Calculated properties

Compound	Symmetry	Theory	Remark	Highest phonon at Γ with LO-TO splitting [cm⁻¹]
tetragonal BiOCl	P4/nmm, #129	HSEsol	-	562
Ti4AlN3 MAX phase	-	vdW-DF-cx	the same as without the splitting, since it is a metal in vdW-DF-cx	619
pyrochlore Zr2Nd2O7	-	r2SCAN+D3	-	758